With r2SCAN+SOC, we obtain for Nb4TiMo3 [P4/mmm] a unit cell volume (Z = 1) of 135.1 Å³.